Simulation summary

Task: estimate the r2SCAN + SOC result for holes in the valence band of Hf2TeS6 (C2/m, No. 12) (remark: The undoped crystal's own electrons and holes change the coefficient by 10 μV/K or more up to 10¹⁸ per cm³ at 900 K, and the second set's often at heavier doping and lower temperature too. Those values hang on the gap, and on giving electrons and holes the same relaxation time. r2SCAN usually makes a gap too narrow. HSE06 gives these bands a gap of 1.75 eV).
Answer: thermopower at 300 K for a doping level of 1e+18 cm⁻³ 614 μV/K, thermopower at 300 K for a doping level of 1e+19 cm⁻³ 416 μV/K, thermopower at 300 K for a doping level of 1e+20 cm⁻³ 227 μV/K and thermopower at 300 K for a doping level of 1e+21 cm⁻³ 64 μV/K

Q: What does r2SCAN give for Mg2Al3InO8 (Cm, No. 8) (on the lattice of Mg2Al3GaO8)?
A: The wavenumber of the lowest-lying optical phonon at the Brillouin zone centre (negative if imaginary) is 59.44 cm⁻¹, the ⟨ε∞⟩ is 3.320 and the long-wavelength index of refraction (isotropic average) is 1.822.

Q: What does Boltzmann equation in r2SCAN+rVV10 give for AgCuInGaTe4 (I-4, No. 82)?
A: The relative coherence contribution to the lattice thermal conductivity at 300 K (BTE, r2SCAN) is 2.34 %, the ratio of largest to smallest principal lattice thermal conductivity at 300 K from the phonon Boltzmann equation at the r²SCAN level is 1.09, the κ_lat along the lowest-conductivity axis (T = 300 K, BTE, r²SCAN) is 3.35 W/(m·K), the r2SCAN BTE mode-averaged phonon linewidth normalized by frequency at 300 K is 1.98 % and the average κL at 300 K (BTE, r2SCAN) is 3.56 W/(m·K).

Task: estimate the PBEsol result for Rb3NaAuICl2 (Pm).
Answer: effective mass of electrons 0.64 m_e

Q: What does r2SCAN+rVV10 give for C40H28CuN2O6 (P-1, No. 2)?
A: The H–C nearest-neighbor distance is 1.08 Å, the C–O nearest-neighbor distance is 1.27 Å, the N–C nearest-neighbor distance is 1.34 Å, the smallest carbon–carbon separation d_min is 1.38 Å and the Cu–O nearest-neighbor distance is 1.95 Å.

Q: What does r2SCAN give for 2H-CuScO2?
A: The ρ is 4.59 g/cm3, the E_hull (compound itself excluded from the hull) is 12 meV/atom and the cohesive energy of the solid is 5.99 eV/atom.

Task: estimate the r2SCAN result for YMg2AgAu4 (R-3m, No. 166).
Answer: σ_abs/V for a small spherical nanoparticle in water at λ = 400–700 nm 21 μm²/μm³ and σ_abs/V for a small spherical nanoparticle in water at λ = 700–1350 nm 3.8 μm²/μm³

Q: What does MACE-MPA-0 (machine-learned potential) give for Sc2InS (R3m)?
A: The wavenumber of the lowest-lying optical phonon at the Brillouin zone centre (negative if imaginary) is 82.97 cm⁻¹.

Task: estimate the r2SCAN+U result for MnVF4 (P21/c).
Answer: n(Mn 3d) per atom summed over filled states 5.1, band center ε_3d − E_VBM of occupied Mn states -3.74 eV, n(V 3d) per atom summed over filled states 3.4, band center ε_3d − E_VBM of occupied V states -0.69 eV, n(F 2p) per atom summed over filled states 5.7 and band center ε_2p − E_VBM of occupied F states -6.51 eV

Q: What does r2SCAN+rVV10 give for amorphous Al50Nb50 oxide (remark: a learned potential made the glass)?
A: The amorphous limit of thermal conductivity (Cahill–Pohl) at 300 K is 1.1 W/(m·K), the Cahill minimum lattice thermal conductivity κ_min at high temperature is 1.2 W/(m·K), the longitudinal sound speed cL is 5.64 km s⁻¹ and the transverse speed of sound is 3.14 km s⁻¹.

Q: What does r2SCAN give for Ag6InAl (P4/mmm, No. 123)?
A: The mean Bader basin volume V_Bader of Ag is 18.3 Å³, the mean Bader basin volume V_Bader of In is 18.2 Å³ and the mean Bader basin volume V_Bader of Al is 12.1 Å³.

Task: estimate the r2SCAN result for NbRh3 on Si(111).
Answer: γ_int -1.45 J/m^2

Task: estimate the r2SCAN result for Y2Pt6ZnB (R-3m, No. 166).
Answer: plasma frequency 3.47 eV, r.m.s. Fermi speed 4.89 ×10⁵ m/s, figure of merit ρ0λ 21.5 ×10⁻¹⁶ Ω m², minimum plasma energy ħω_p 3.33 eV, largest principal plasma frequency 3.74 eV and resistivity × MFP along the best axis 19.9 ×10⁻¹⁶ Ω m²

Q: What does WC give for Y2Ru3Cu (R-3m, No. 166)?
A: The electronic density of states near the Fermi level (within about 0.2 eV) is 1.071 states/eV per atom.

Q: What does r2SCAN give for PrAuGe (P63mc)?
A: The n(Pr 5d) per atom summed over filled states is 2.1, the centre of gravity of the occupied Pr 5d states with respect to the Fermi energy is -2.85 eV, the n(Au 5d) per atom summed over filled states is 9.5, the centre of gravity of the occupied Au 5d states with respect to the Fermi energy is -5.36 eV, the n(Ge 4s) per atom summed over filled states is 1.5 and the centre of gravity of the occupied Ge 4s states with respect to the Fermi energy is -8.90 eV.

Q: What does r2SCAN give for TmCu2Si2 (I4/mmm, No. 139)?
A: The unscreened Drude plasma energy is 4.95 eV, the minimum unscreened ħω_p over polarizations is 4.76 eV, the lowest bulk plasmon energy is 17.11 eV, the solar-weighted absorptance of an optically thick sample is 46 %, the visible light transmittance of a 10 nm film is 29 % and the spectral width of the indefinite-permittivity range is 0.00 eV.

Task: estimate the r2SCAN + SOC result for conduction-band electrons in BaLaGaS4 (P21/m, No. 11).
Answer: thermopower at 900 K for a doping level of 1e+18 cm⁻³ -589 μV/K, thermopower at 900 K for a doping level of 1e+19 cm⁻³ -391 μV/K, thermopower at 900 K for a doping level of 1e+20 cm⁻³ -201 μV/K and thermopower at 900 K for a doping level of 1e+21 cm⁻³ -54 μV/K

Q: What does PBEsol give for the (11-20) surface of VHfNbC3 (P3m1) (4.7 Å film)?
A: The WF is 3.94 eV.

Q: What does r2SCAN give for YAg6O8Cl (Fm-3m, No. 225)?
A: The real part of the dielectric function at 633 nm is 3.8 and the imaginary part of the dielectric function at 633 nm is 5.1.

Task: estimate the r2SCAN result for VCoPt3 (C2/c, No. 15).
Answer: 3d-projected local density of states at the Fermi level per eV per vanadium atom 1.21, 3d-projected local density of states at the Fermi level per eV per cobalt atom 0.80 and 5d-projected local density of states at the Fermi level per eV per platinum atom 0.40

Task: estimate the r2SCAN with HSE06 band edges result for an O atom occupying a Bi lattice site in antiperovskite Ca3BiN.
Answer: E(0/+) - E_VBM 0.57 eV and E_CBM - E(0/+) 0.48 eV

Q: What does r2SCAN+rVV10 give for TlAg2TcCl8 (P-1, No. 2)?
A: The V/N is 24.1 A^3/atom.

Task: estimate the r2SCAN result for wurtzite-stannite Cu2MnSiS4 (at 300 K).
Answer: cubic force at classical thermal amplitudes (% of harmonic) 21, four-phonon percentage of the total scattering rate of heat-carrying phonons 13 and percent of lattice heat conduction due to interband phonon tunneling 4

Q: What does r2SCAN with HSE06 band edges give for a S vacancy defect in B2CS (I-42d, No. 122) (in the growth that favours it most) (remark: further charges may be stable)?
A: The formation energy E_f of the defect with charge +2 for a Fermi level at the top of the valence band is 1.49 eV, the formation energy E_f of the defect with charge +1 for a Fermi level at the top of the valence band is 1.85 eV and the formation energy E_f of the defect with charge 0 for a Fermi level at the top of the valence band is 2.74 eV.

Q: What does r2SCAN+U, at the excited state's structure give for Ca2Gd4Al7Si3O23N (C2, No. 5) (site: Gd1)?
A: The E_CBM − E(Ce³⁺ 5d) is 0.39 eV.

Task: estimate the r2SCAN result for CrPd5Zn2 (Pbam).
Answer: Cr–Pd nearest-neighbor distance 2.52 Å and Pd–Zn nearest-neighbor distance 2.61 Å

Task: estimate the r2SCAN result for AgBiCr2O8 (P-3m1, No. 164).
Answer: n(Ag 4d) per atom summed over filled states 9.9, band center ε_4d − E_VBM of occupied Ag states -1.06 eV, n(Bi 6s) per atom summed over filled states 1.7, band center ε_6s − E_VBM of occupied Bi states -8.18 eV, n(Bi 6p) per atom summed over filled states 1.1 and band center ε_6p − E_VBM of occupied Bi states -4.92 eV

Q: What does r2SCAN+U give for Sr3LaV4O12 (I4/m, No. 87)?
A: The mean Bader basin volume V_Bader of Sr is 15.2 Å³, the mean Bader basin volume V_Bader of La is 17.1 Å³, the mean Bader basin volume V_Bader of V is 6.8 Å³ and the mean Bader basin volume V_Bader of O is 11.8 Å³.

Q: What does r2SCAN+rVV10 give for MoSbS4 (P3, No. 143)?
A: The V/N is 21.1 A^3/atom.

Q: What does r2SCAN give for PdIn (P213, No. 198)?
A: The σ_abs/V for a small spherical nanoparticle in water at λ = 400–700 nm is 18 μm²/μm³ and the σ_abs/V for a small spherical nanoparticle in water at λ = 700–1350 nm is 5.1 μm²/μm³.

Task: estimate the r2SCAN+rVV10 result for the ZrSSe/MoxW1−xSe2 (x = 0.25) vdW heterojunction.
Answer: adhesion energy 15.72 meV/Å², d_int 3.508 Å and interface dipole potential step 0.103 eV

Task: estimate the HSE06 result for the Na-B pair (Na_i–B_Si) in α-quartz SiO2 (remark: the host may rearrange around B_Si–Na_i(-2); some electrons of B_Si–Na_i(-2) may be the host's own; the host may rearrange around Na_i(-1)).
Answer: Eb for B_Si (q = -1) + Na_i (q = -1) -> (B_Si–Na_i) (q = -2) (positive if bound) 0.01 eV